{"formula": "Sc2CuAl", "sg": "Amm2", "xc": "HSE06", "electronic density of states near the Fermi level (within about 0.2 eV) [states/eV per atom]": 0.577, "⟨v_F⟩ [10⁵ m/s]": 4.085}
{"formula": "BaCuSi", "sg": "P4/nmm", "case": "(100)-oriented surface, 8.3 Å thick film", "xc": "r²SCAN", "remark": "doubtful", "electronic density of states near the Fermi level (within about 0.2 eV) [states/eV per atom]": 0.372}
{"formula": "BaInGe", "sg": "P3m1", "xc": "PBEsol", "electronic density of states near the Fermi level (within about 0.2 eV) [states/eV per atom]": 0.479, "⟨v_F⟩ [10⁵ m/s]": 5.239, "Drude plasma energy ħω_p averaged over directions [eV]": 3.393, "ab-plane unscreened plasma frequency [eV]": 3.438, "intraband plasma frequency ω_p (E ∥ c) [eV]": 3.300, "orientation-averaged ρλ product [10⁻¹⁶ Ω m²]": 23.72}
{"formula": "TaNi2Al3", "sg": "P4/mmm", "xc": "PBEsol", "electronic density of states near the Fermi level (within about 0.2 eV) [states/eV per atom]": 0.384}
{"formula": "TaWGe2Si2", "sg": "P4/mmm", "case": "(110)-oriented surface, 4.6 Å thick film", "xc": "r²SCAN", "electronic density of states near the Fermi level (within about 0.2 eV) [states/eV per atom]": 0.566}
{"formula": "Mo2Al3", "sg": "I4/mmm", "case": "at a pressure of 6 GPa", "xc": "r²SCAN", "electronic density of states near the Fermi level (within about 0.2 eV) [states/eV per atom]": 0.480}
{"formula": "Ni5As", "sg": "C2/m", "case": "(110)-oriented surface, 8.1 Å thick film", "xc": "r²SCAN+rVV10", "electronic density of states near the Fermi level (within about 0.2 eV) [states/eV per atom]": 1.429}
{"formula": "FeCoPtAu5", "sg": "Pmm2", "xc": "optB88-vdW", "electronic density of states near the Fermi level (within about 0.2 eV) [states/eV per atom]": 0.652, "spin polarisation near the Fermi level [%]": -53.31, "largest on-site spin moment [μ_B]": 2.938}
{"formula": "Ru2NiAl3", "sg": "P4/mmm", "xc": "r²SCAN", "electronic density of states near the Fermi level (within about 0.2 eV) [states/eV per atom]": 0.531}
{"formula": "Ta4Mo3", "sg": "C2/m", "case": "-1% biaxial strain in the (001) plane", "xc": "r²SCAN", "electronic density of states near the Fermi level (within about 0.2 eV) [states/eV per atom]": 0.684, "strain energy [meV/atom]": 4.069, "mean in-plane stress σ_∥ (positive = tensile) [GPa]": -3.693}
{"formula": "Y3Bi2S", "sg": "P-3m1", "case": "(11-20)-oriented surface, 8.4 Å thick film", "xc": "r²SCAN", "electronic density of states near the Fermi level (within about 0.2 eV) [states/eV per atom]": 0.356}
{"formula": "Zr6RuRh", "sg": "I4/mmm", "case": "-3.6% equibiaxial strain in (001), other strain components zero", "xc": "r²SCAN", "electronic density of states near the Fermi level (within about 0.2 eV) [states/eV per atom]": 0.789, "strain energy [meV/atom]": 51.14, "mean in-plane stress σ_∥ (positive = tensile) [GPa]": -12.16}
{"formula": "InTeS", "sg": "Cmcm", "xc": "PBEsol", "electronic density of states near the Fermi level (within about 0.2 eV) [states/eV per atom]": 0.158}
{"formula": "Y3ScGeBiS2", "sg": "Pm", "xc": "HSE06", "electronic density of states near the Fermi level (within about 0.2 eV) [states/eV per atom]": 0.245}
{"formula": "BaLa2Fe", "sg": "R-3m", "xc": "vdW-DF-cx", "electronic density of states near the Fermi level (within about 0.2 eV) [states/eV per atom]": 0.960, "⟨v_F⟩ [10⁵ m/s]": 2.580}
{"formula": "Mg2Ge", "sg": "P4/nmm", "xc": "TASK", "electronic density of states near the Fermi level (within about 0.2 eV) [states/eV per atom]": 0.169}
{"formula": "Hf3Zr2N4", "sg": "C2/m", "case": "-2.4% biaxial strain in the (001) plane", "xc": "PBEsol", "electronic density of states near the Fermi level (within about 0.2 eV) [states/eV per atom]": 0.315, "strain energy [meV/atom]": 22.64, "mean in-plane stress σ_∥ (positive = tensile) [GPa]": -12.24}
{"formula": "La3ScPt4", "sg": "P4/mmm", "case": "on the lattice of Ca3ScPt4", "xc": "HSE06", "remark": "doubtful", "electronic density of states near the Fermi level (within about 0.2 eV) [states/eV per atom]": 0.567}
{"formula": "BaNiCu2", "sg": "R3m", "case": "(0001) plane strained biaxially by -1%", "xc": "LDA", "electronic density of states near the Fermi level (within about 0.2 eV) [states/eV per atom]": 0.563, "⟨v_F⟩ [10⁵ m/s]": 4.818}
{"formula": "Fe2CoPtNi2", "sg": "P4mm", "case": "-1.6% biaxial strain in the (110) plane", "xc": "HISS", "remark": "doubtful: it relaxed to a cell whose proportions differ from the given one's by over 8%", "electronic density of states near the Fermi level (within about 0.2 eV) [states/eV per atom]": 0.262, "spin polarisation near the Fermi level [%]": -19.39, "largest on-site spin moment [μ_B]": 3.434, "strain energy [meV/atom]": -37.00, "mean in-plane stress σ_∥ (positive = tensile) [GPa]": -1.521}
{"formula": "TiMnPtIn", "sg": "F-43m", "case": "lattice parameters set to TiMnPtAl values", "xc": "PBEsol", "electronic density of states near the Fermi level (within about 0.2 eV) [states/eV per atom]": 0.242, "⟨v_F⟩ [10⁵ m/s]": 2.046, "largest on-site spin moment [μ_B]": 0.000}
{"formula": "Ta6AlGe", "sg": "Pm-3", "xc": "HSE06", "electronic density of states near the Fermi level (within about 0.2 eV) [states/eV per atom]": 1.069}
{"formula": "MgAgSe2O6", "sg": "C2/m", "case": "-1.2% strain applied along the [100] axis", "xc": "r²SCAN", "electronic density of states near the Fermi level (within about 0.2 eV) [states/eV per atom]": 0.251, "strain energy [meV/atom]": 0.220, "uniaxial stress (tension positive) [GPa]": -0.371}
{"formula": "Nb2NiSb", "sg": "P21/m", "case": "lattice parameters set to Nb2NiAs values", "xc": "LDA", "electronic density of states near the Fermi level (within about 0.2 eV) [states/eV per atom]": 0.632}